Calculated properties

- Pt2S2SeSn in #12: DFT (r2SCAN) cell volume (24 atoms) 507.1 Å³
- BaO8Pt4 in #166: DFT-PBEsol volume of the unit cell (hexagonal axes) 629.4 Å³, number of atoms in the cell 39
- AsGa3PSb in #156: revPBE conventional cell volume 151.6 Å³, number of atoms in the cell 6, volume per atom 25.27 Å³
- AlIr2Sc in #225: DFT (r2SCAN) unit-cell volume 238.4 Å³, number of atoms in the cell 16
- In2SeY2 in #12: DFT (r2SCAN) unit cell volume (10 atoms) 259.7 Å³
- YAu4Ga in Cmmm: DFT (r2SCAN) conventional cell volume 234.7 Å³, number of formula units Z 2, volume per atom 19.56 Å³
- LaNaO6Ru2 in #225: SevenNet-l3i5 (machine-learned potential) conventional cell volume 488.9 Å³, number of formula units Z 4, volume per atom 12.22 Å³
- CuHf16O48Zn15 in #1: DFT (r2SCAN) cell volume (Z = 1) 936.0 Å³
- As4Ga7N3 in #160: DFT (r2SCAN) unit-cell volume (hexagonal axes, Z = 3) 737.7 Å³, volume per atom 17.56 Å³
- ordered PbZr0.5Ti0.5O3 in #99: DFT-PBEsol cell volume (10 atoms) 134.2 Å³, volume per atom 13.42 Å³
- SrRh4BiAs2 in P4/mmm: DFT (r2SCAN) cell volume (Z = 1) 158.3 Å³
- As4BaCaMg4 in #65: PBEsol+D3 unit cell volume 469.1 Å³, number of formula units Z 2
- CdPbS2 in #115: DFT (LDA) volume of the conventional unit cell 113.9 Å³, number of atoms in the cell 4
- CoIrMo2 in #139: DFT (r2SCAN) cell volume V (Z = 2) 110.2 Å³
- BaI2MgS2Sr in #107: hybrid DFT (HSE06) volume of the unit cell (14 atoms) 431.2 Å³
- HfRu2Si2 in #139: SevenNet-0 (machine-learned potential) unit cell volume 155.8 Å³, number of atoms in the cell 10